First-principles data

Task: estimate the PBEsol+SOC result for D022 tantalum trialuminide.
Answer: unit-cell volume 124.6 Å³ and number of atoms in the cell 8

Q: What does PET-OMat-S (machine-learned potential) give for Al5CoCu2Ru in Imm2, no. 44?
A: The unit cell volume is 286.9 Å³, the number of atoms in the cell is 18 and the volume per atom is 15.94 Å³.

Task: estimate the PBEsol result for Ca15HfO48PbSe15 in P1, no. 1.
Answer: cell volume 1115 Å³ and number of atoms in the cell 80

Task: estimate the r2SCAN+rVV10 result for Ca(OH)Cl in P63mc.
Answer: unit cell volume (8 atoms) 124.7 Å³

Q: What does EAM (force field) give for FeMo in P4/nmm (remark: not the ground state)?
A: The unit cell volume is 54.95 Å³ and the number of formula units Z is 2.

Q: What does r2SCAN+U give for Fe4La3O12Sr in P21/m, no. 11?
A: The unit-cell volume is 480.4 Å³ and the number of formula units Z is 2.

Task: estimate the r2SCAN result for Lu7Ru2Te2 in Imm2.
Answer: volume of the unit cell (22 atoms) 545.8 Å³

Q: What does r2SCAN give for LiScGe2O6 in Pbca?
A: The unit cell volume (Z = 8) is 944.8 Å³.

Task: estimate the PBE result for GaMoO7V in P1, no. 1.
Answer: cell volume V 669.0 Å³ and number of formula units Z 2

Task: estimate the r2SCAN+SOC result for Y2Pt3Zn in R-3m.
Answer: unit cell volume (hexagonal axes, 18 atoms) 329.9 Å³ and volume per atom 18.33 Å³

Q: What does r2SCAN give for As2CsFeMn in Cccm, no. 66?
A: The conventional cell volume is 511.6 Å³ and the number of atoms in the cell is 20.

Q: What does r2SCAN+D3(BJ)-ATM give for C4N5S3 in P-1, no. 2?
A: The unit cell volume is 328.3 Å³ and the number of atoms in the cell is 24.

Task: estimate the HSE06 result for LiSrCuClF5 in P1.
Answer: unit cell volume (Z = 1) 131.3 Å³

Q: What does PBEsol give for NScZr2 in Cmmm, no. 65?
A: The unit cell volume is 141.8 Å³ and the number of atoms in the cell is 8.

Q: What does SevenNet-l3i5 (machine-learned potential) give for Al3Ta3N8 in Pm?
A: The cell volume (14 atoms) is 190.3 Å³.

Task: estimate the PET-OMAD-S (machine-learned potential) result for antifluorite dipotassium telluride.
Answer: volume of the conventional unit cell 530.0 Å³, number of atoms in the cell 12 and volume per atom 44.17 Å³

Task: estimate the PBEsol result for Ga3Al5N7Sb in P3m1.
Answer: conventional cell volume (Z = 1) 203.2 Å³

Q: What does r2SCAN give for CaGa2Ir2Mg in P-3m1, no. 164?
A: The conventional cell volume is 109.6 Å³ and the number of formula units Z is 1.

Task: estimate the GFN1-xTB (tight binding) result for diamond cubic elemental silicon in Fd-3m, no. 227.
Answer: unit cell volume (8 atoms) 175.9 Å³

Q: What does r2SCAN+rVV10 give for AlGe5Li in C2, no. 5?
A: The conventional cell volume is 307.6 Å³ and the number of formula units Z is 2.

Q: What does r2SCAN give for BeMgP4Sn2 in I-4, no. 82?
A: The cell volume is 357.3 Å³ and the number of formula units Z is 2.

Task: estimate the r2SCAN result for GeSi6C7 in Cmc21.
Answer: cell volume V (Z = 4) 590.8 Å³

Task: estimate the PBEsol result for B3Ru4Ti3 in P63mc, no. 186.
Answer: conventional cell volume (20 atoms) 235.4 Å³

Task: estimate the PBEsol result for VPd6Au2 in C2/m.
Answer: unit-cell volume 267.1 Å³ and number of atoms in the cell 18